- GaAlP2 (space group R3m), Al-site Si: DD-RSH-CAM transition level ε(1+/0) measured from the VBM 2.32 eV, transition level ε(1+/0) measured down from the CBM 0.05 eV
- Zr3TaSi2 (space group Fmm2), (010)-oriented surface: r2SCAN surface formation energy 2.51 J m⁻²